{"compound": "AgPtO2", "space_group": "P2/m", "system": "at 300 K", "method": "r2SCAN", "50% thermal conductivity accumulation frequency at 100 nm grain size [cm^-1]": 152, "90% thermal conductivity accumulation frequency at 100 nm grain size [cm^-1]": 294}
{"compound": "pyrite-type palladium dinitride", "system": "T/K = 600", "method": "r2SCAN", "50% thermal conductivity accumulation frequency at 100 nm grain size [cm^-1]": 96, "90% thermal conductivity accumulation frequency at 100 nm grain size [cm^-1]": 144}
{"compound": "cubic Co5MnSe8", "space_group": "F-43m", "system": "T/K = 300", "method": "r2SCAN", "50% thermal conductivity accumulation frequency at 100 nm grain size [cm^-1]": 69, "90% thermal conductivity accumulation frequency at 100 nm grain size [cm^-1]": 156}
{"compound": "tetragonal Ag2ZnSnTe4", "space_group": "I-4", "system": "T/K = 300", "method": "r2SCAN+rVV10", "50% thermal conductivity accumulation frequency at 100 nm grain size [cm^-1]": 27, "90% thermal conductivity accumulation frequency at 100 nm grain size [cm^-1]": 72}
{"compound": "tetragonal zinc metaarsenite (ZnAs2O4)", "space_group": "P42/mbc", "system": "T/K = 300", "method": "r2SCAN", "50% thermal conductivity accumulation frequency at 100 nm grain size [cm^-1]": 61, "90% thermal conductivity accumulation frequency at 100 nm grain size [cm^-1]": 396}
{"compound": "CaZrO3", "space_group": "R3c", "system": "at 600 K", "method": "r2SCAN", "50% thermal conductivity accumulation frequency at 100 nm grain size [cm^-1]": 99, "90% thermal conductivity accumulation frequency at 100 nm grain size [cm^-1]": 279}
{"compound": "Sr2PtSbO6", "space_group": "C2/m", "system": "at 300 K", "method": "r2SCAN", "50% thermal conductivity accumulation frequency at 100 nm grain size [cm^-1]": 73, "90% thermal conductivity accumulation frequency at 100 nm grain size [cm^-1]": 246}
{"compound": "monoclinic SrCaLaBiO6", "space_group": "Pc", "system": "T/K = 300", "method": "r2SCAN", "50% thermal conductivity accumulation frequency at 100 nm grain size [cm^-1]": 52, "90% thermal conductivity accumulation frequency at 100 nm grain size [cm^-1]": 141}
{"compound": "monoclinic Sr6NiRu2O12", "space_group": "C2/m", "system": "T/K = 300", "method": "r2SCAN+U", "50% thermal conductivity accumulation frequency at 100 nm grain size [cm^-1]": 69, "90% thermal conductivity accumulation frequency at 100 nm grain size [cm^-1]": 288}
{"compound": "orthorhombic Zr2S", "space_group": "Pnnm", "system": "T/K = 300", "method": "r2SCAN", "50% thermal conductivity accumulation frequency at 100 nm grain size [cm^-1]": 84, "90% thermal conductivity accumulation frequency at 100 nm grain size [cm^-1]": 145}
{"compound": "rhombohedral Cu3TaTeS3", "space_group": "R3m", "system": "T/K = 600", "method": "r2SCAN", "50% thermal conductivity accumulation frequency at 100 nm grain size [cm^-1]": 44, "90% thermal conductivity accumulation frequency at 100 nm grain size [cm^-1]": 64}
{"compound": "trigonal erbium oxysulphide (Er2O2S)", "space_group": "P-3m1", "system": "T/K = 600", "method": "r2SCAN", "50% thermal conductivity accumulation frequency at 100 nm grain size [cm^-1]": 87, "90% thermal conductivity accumulation frequency at 100 nm grain size [cm^-1]": 184}
{"compound": "Ba3Hf2ZrO9", "space_group": "P-3m1", "system": "at 600 K", "method": "r2SCAN", "50% thermal conductivity accumulation frequency at 100 nm grain size [cm^-1]": 117, "90% thermal conductivity accumulation frequency at 100 nm grain size [cm^-1]": 316}
{"compound": "monoclinic Nb2PdSe2S4", "space_group": "C2/m", "system": "T/K = 600", "method": "r2SCAN+rVV10", "50% thermal conductivity accumulation frequency at 100 nm grain size [cm^-1]": 70, "90% thermal conductivity accumulation frequency at 100 nm grain size [cm^-1]": 169}
{"compound": "Cr3B7O13I", "space_group": "F-43c", "system": "at 300 K", "method": "r2SCAN+U", "50% thermal conductivity accumulation frequency at 100 nm grain size [cm^-1]": 79, "90% thermal conductivity accumulation frequency at 100 nm grain size [cm^-1]": 368}
{"compound": "monoclinic Sr6MgRu2O12", "space_group": "C2/m", "system": "T/K = 600", "method": "r2SCAN", "50% thermal conductivity accumulation frequency at 100 nm grain size [cm^-1]": 65, "90% thermal conductivity accumulation frequency at 100 nm grain size [cm^-1]": 433}
{"compound": "Ba2La2O5", "space_group": "Pnma", "system": "at 300 K", "method": "r2SCAN", "50% thermal conductivity accumulation frequency at 100 nm grain size [cm^-1]": 46, "90% thermal conductivity accumulation frequency at 100 nm grain size [cm^-1]": 235}
{"compound": "monoclinic NiTi2O2(PO4)2", "space_group": "P21/c", "system": "T/K = 300", "method": "r2SCAN+U", "50% thermal conductivity accumulation frequency at 100 nm grain size [cm^-1]": 90, "90% thermal conductivity accumulation frequency at 100 nm grain size [cm^-1]": 269}
{"compound": "tetragonal BaMn2AsP", "space_group": "I4mm", "system": "T/K = 300", "method": "r2SCAN", "50% thermal conductivity accumulation frequency at 100 nm grain size [cm^-1]": 70, "90% thermal conductivity accumulation frequency at 100 nm grain size [cm^-1]": 166}
{"compound": "monoclinic bismuth tetratitanate (Bi2Ti4O11)", "space_group": "C2/c", "system": "T/K = 300", "method": "r2SCAN", "50% thermal conductivity accumulation frequency at 100 nm grain size [cm^-1]": 104, "90% thermal conductivity accumulation frequency at 100 nm grain size [cm^-1]": 341}
{"compound": "monoclinic SrFe(PO4)F2", "space_group": "P21/c", "system": "T/K = 300", "method": "r2SCAN+U", "50% thermal conductivity accumulation frequency at 100 nm grain size [cm^-1]": 98, "90% thermal conductivity accumulation frequency at 100 nm grain size [cm^-1]": 400}
{"compound": "orthorhombic Ca3AlP3", "space_group": "Pnma", "system": "T/K = 600", "method": "r2SCAN", "50% thermal conductivity accumulation frequency at 100 nm grain size [cm^-1]": 84, "90% thermal conductivity accumulation frequency at 100 nm grain size [cm^-1]": 208}
{"compound": "monoclinic RhSbS4", "space_group": "C2/m", "system": "T/K = 300", "method": "r2SCAN+rVV10", "50% thermal conductivity accumulation frequency at 100 nm grain size [cm^-1]": 94, "90% thermal conductivity accumulation frequency at 100 nm grain size [cm^-1]": 164}
{"compound": "neodymium orthoferrite (NdFeO3)", "system": "T/K = 300", "method": "r2SCAN+U", "50% thermal conductivity accumulation frequency at 100 nm grain size [cm^-1]": 74, "90% thermal conductivity accumulation frequency at 100 nm grain size [cm^-1]": 288}